Q: What does DFT (r2SCAN) give for rhombohedral Nb₂W₃ [R3̄m]?
A: The cell volume (hexagonal axes, Z = 3) is 249.0 Å³.

Q: What does SevenNet-l3i5+D3(BJ) (machine-learned potential) give for monoclinic PtS₂Cl₂ [C2/m] (remark: doubtful: it relaxed to a cell whose proportions differ from the given one's by over 8%)?
A: The cell volume (10 atoms) is 208.3 Å³.

Task: estimate the DFT (r2SCAN) result for tetragonal Th₂PaPt₄ [I4̄2d].
Answer: cell volume (28 atoms) 644.6 Å³

Q: What does DFT (r2SCAN) give for CaZnPH [Cmc21]?
A: The cell volume (Z = 4) is 266.3 Å³ and the volume per atom is 16.64 Å³.

Q: What does vdW-DF2 give for Cd3ZnO4 [P-43m]?
A: The cell volume (8 atoms) is 133.1 Å³ and the volume per atom is 16.63 Å³.

Q: What does DFT (r2SCAN) give for cubic MgV₃N [Pm3̄m]?
A: The cell volume is 63.06 Å³ and the number of formula units Z is 1.

Q: What does DFT (r2SCAN) give for tetragonal Sr₂Ca₆Y₄Hf₁₇Al₅Te₁₂ [I4/mmm]?
A: The cell volume (Z = 2) is 2386 Å³.

Task: estimate the DFT (PBE) result for cubic Li₄I₃Cl [Pm3̄m].
Answer: cell volume (8 atoms) 200.9 Å³

Task: estimate the SevenNet-0 (machine-learned potential) result for trigonal MgCd₂Zn₅Se₈ [P3m1].
Answer: cell volume 409.4 Å³ and number of formula units Z 1

Q: What does revPBE give for cubic Li₃Cd [Fm3̄m]?
A: The cell volume is 294.5 Å³, the number of atoms in the cell is 16 and the volume per atom is 18.40 Å³.

Task: estimate the rev-vdW-DF2 result for 2H-MoTe2 [P63/mmc].
Answer: cell volume (Z = 2) 152.1 Å³

Q: What does DFT (r2SCAN) give for MgZr3 [Fmmm]?
A: The cell volume (16 atoms) is 360.2 Å³.

Q: What does DFT (r2SCAN) give for orthorhombic Sr₃C₄Te [Immm]?
A: The cell volume (16 atoms) is 378.2 Å³ and the volume per atom is 23.64 Å³.

Task: estimate the DFT (PBEsol) result for tetragonal Nb₈Cu₃Ag [I4mm].
Answer: cell volume 386.7 Å³, number of formula units Z 2 and volume per atom 16.11 Å³

Task: estimate the WC result for orthorhombic Ta₃VS₁₀ [Amm2].
Answer: cell volume (28 atoms) 760.6 Å³ and volume per atom 27.16 Å³

Q: What does DFT (PBE) give for trigonal Ga₃AlAs₂Sb₂ [P3m1]?
A: The cell volume is 214.3 Å³ and the number of atoms in the cell is 8.